Computed values

## NaAlF4 [Cmcm], (110) surface, 3.5 Å film
HSE results
surface ionization potential (IP): 9.86 eV

## ZrCuSiAs-type ZnLaAsO(102) surface
r²SCAN results
γ_surf: 0.67 J/m^2

## PtNiSi [P4/nmm], (100) surface, 12.4 Å film
r2SCAN-L results
remark: doubtful: it includes the strain energy of another functional's geometry
γ_surf: 1.76 J/m^2

## Ga2Cs4Se5 [No. 2]
r2SCAN+rVV10 results
energy separation between the two highest valence bands: 0.00 eV

## Cd2HgS3 [No. 9]
r2SCAN + SOC results
remark: The undoped crystal's own electrons and holes change the coefficient by 10 μV/K or more up to 10¹⁸ per cm³ at 900 K, and the second set's often at heavier doping and lower temperature too. Those values hang on the gap, and on giving electrons and holes the same relaxation time. r2SCAN usually makes a gap too narrow. HSE06 gives these bands a gap of 1.51 eV
undoped thermopower at 600 K with ∇T along the direction of best electrical conduction: -524 μV/K
undoped thermopower at 900 K with ∇T along the direction of best electrical conduction: -332 μV/K
thermopower S at 600 K (undoped, direction of second-highest electrical conductivity): -537 μV/K
thermopower S at 900 K (undoped, direction of second-highest electrical conductivity): -336 μV/K
undoped Seebeck coefficient along the third-best conducting direction at 600 K: -541 μV/K
undoped Seebeck coefficient along the third-best conducting direction at 900 K: -342 μV/K

## HfNiSi3 [Cmmm]
PET-OMat-S (machine-learned potential) results
ΔEf: -0.53 eV atom⁻¹

## AuTa [No. 123]
PET-OMat-S (machine-learned potential) results
softest optical mode frequency at q = 0 (negative if unstable): 101.1 cm^-1

## C12H16N2O5 [No. 2]
r2SCAN+rVV10 results
2p orbital population per C atom (occupied states): 2.6
occupied C 2p band center relative to the valence band maximum: -4.81 eV
1s orbital population per H atom (occupied states): 0.6
occupied H 1s band center relative to the valence band maximum: -5.37 eV
2p orbital population per O atom (occupied states): 4.7
occupied O 2p band center relative to the valence band maximum: -2.96 eV